Computed values

| Formula | Space group | Functional | Result |
|---|---|---|---|
| In1 La3 Mg2 | P4/mmm | PBEsol | unit-cell volume 178.5 Å³; number of atoms in the cell 6 |
| As4 Ba2 Mg2 Sr1 | C2/m | r2SCAN | unit-cell volume 514.7 Å³; number of formula units Z 2 |
| Al2 In1 P3 | P3m1 | MACE-MPA-0+D3(BJ) (machine-learned potential) | unit-cell volume 131.6 Å³; number of atoms in the cell 6 |
| TaWMo4RuIr | Pmm2 | LDA | unit-cell volume (Z = 1) 121.1 Å³ |
| C8 Si7 Sn1 | P3m1 | r2SCAN | unit-cell volume 176.1 Å³; number of atoms in the cell 16; volume per atom 11.00 Å³ |
| Al1 O4 Si1 Tl1 | P63 | SevenNet-l3i5 (machine-learned potential) | unit-cell volume (Z = 2) 219.1 Å³ |
| Mo1 S2 Se2 Ti1 | P-6m2 | PBE+D3(BJ) | unit-cell volume 114.2 Å³; number of formula units Z 1 |
| Al3 In3 Mg2 | C222 | PBEsol | unit-cell volume 330.6 Å³; number of atoms in the cell 16 |